At the GGA-PBEsol level, Sn3Pt12Cr (P4/mmm) shows a unit cell volume of 250.7 Å³ and a number of atoms in the cell of 16.
According to PET-OMAD-S (machine-learned potential), TiO2 (P6222) has a volume of the conventional unit cell (Z = 3) of 176.4 Å³.
At the r²SCAN level, PtHf2H2 (I4/mmm) shows a volume of the conventional unit cell (10 atoms) of 125.5 Å³.
At the r²SCAN level, BiSn2TeSe3 (C2) shows a cell volume V of 861.8 Å³, a number of atoms in the cell of 28 and a volume per atom of 30.78 Å³.